First-principles data

Task: estimate the r2SCAN meta-GGA result for tetragonal Ba4HfTi3O12 in No. 107 (remark: has imaginary modes; without LO-TO splitting).
Answer: highest optical phonon frequency at Γ 775 cm⁻¹

Q: What does r2SCAN meta-GGA give for tetragonal Sc2Co2Cu in No. 127?
A: The average cobalt spin moment with its induced spin polarisation included is 0.74 μB.

Q: What does SG4 give for cubic K2YRuO6 in No. 225?
A: The V/N is 13.8 Å³/atom.

Q: What does r2SCAN meta-GGA give for hexagonal V3Nb3Ge2Si in No. 189 (ferromagnetic order)?
A: The heat of formation is -0.57 eV per atom.